Within r2SCAN, 2H-copper scandium oxide [P6₃/mmc] is found to have a total magnetization per formula unit of 0.00 Bohr magnetons.